Computed values

HSE06 run on SrCoIrO6 in P312 finished: maximum absolute local magnetic moment on Ir (atomic-sphere integration) = 0.71 μB, maximum absolute local magnetic moment on O (atomic-sphere integration) = 0.22 μB
r²SCAN run on Zr3CuO in Cmcm finished: magnetic moment = 0.00 μ_B/atom
r²SCAN run on Cs2U2W2O13 in P-1 finished: 5d-projected electron count per W site in the occupied bands = 3.1, occupied W 5d band centre relative to the VBM = -3.90 eV, 2p-projected electron count per O site in the occupied bands = 4.7, occupied O 2p band centre relative to the VBM = -2.17 eV
r2SCAN+rVV10 run on CsAlTe2 in C2/c, (10-1) surface finished: specific surface energy = 0.37 J/m2
r2SCAN with HSE06 band edges run on LiNbO3-type zinc metatitanate, N_O finished: (0/-) level relative to the valence band maximum = 1.67 eV, (0/-) level's depth below the conduction band minimum = 2.90 eV
r2SCAN with spin–orbit coupling run on Mg3Se2S in Immm finished: VB spin splitting = 0.00 meV, valence-band spin-splitting coefficient α = 0.00 eV Å, spin splitting of the conduction band = 0.00 meV, CB spin-splitting coefficient α = 0.00 eV Å
r²SCAN run on Sc4RhPt5 in C2/m finished: L* value = 77, a* = 0.00, b* = 7, chroma (C*ab) = 7
r²SCAN run on BiMgAtO6 in P312 finished: hull distance = 99 meV atom⁻¹, density ρ = 7.29 g/cm³, SOC-corrected formation energy = -0.969 eV atom⁻¹
HSE06 run on BaGa2As2 in P21/c finished: calculated minimum direct energy gap = 1.85 eV
r²SCAN run on Y3Cu3Ga8 in C2/m finished: interband part of Im ε(ω) at a photon energy of 0.5 eV = 76, interband part of Im ε(ω) at a photon energy of 0.75 eV = 52, interband part of Im ε(ω) at a photon energy of 1 eV = 38, interband part of Im ε(ω) at a photon energy of 1.25 eV = 35, interband part of Im ε(ω) at a photon energy of 1.5 eV = 32, interband part of Im ε(ω) at a photon energy of 2 eV = 26
r2SCAN+U run on inverse spinel nickel cobaltite in Imma finished: energy offset ΔE to the next same-spin valence band = 0.01 eV
r²SCAN run on Ca5Ta4O15 in P-3c1 finished: average LO phonon energy = 71 meV
HSE06 run on AgIrCl2F4 in C2/m finished: maximum absolute local magnetic moment on Ir (atomic-sphere integration) = 0.89 μB, maximum absolute local magnetic moment on F (atomic-sphere integration) = 0.10 μB, maximum absolute local magnetic moment on Cl (atomic-sphere integration) = 0.10 μB
r2SCAN+rVV10 shifted to the HSE06 gap run on KAtBr4 in I4/mcm finished: lowest photon energy with direct absorption coefficient α_dir ≥ 1 μm⁻¹ = 2.90 eV, calculated blueshift of the absorption onset from the bandgap = 0.13 eV, lowest photon energy with direct absorption coefficient α_dir ≥ 10 μm⁻¹ = 3.32 eV, α_direct at λ = 589 nm = 0.00 per μm, photovoltaic efficiency limit of a 0.5 μm film from direct optical transitions = 5.2 %
r²SCAN run on MgHg2Zn3Te6 in Pmm2 finished: average electron effective mass = 0.09 mₑ
r²SCAN run on Ta5Mo4Fe in P4/mmm finished: formation energy from the elements = -0.16 eV atom⁻¹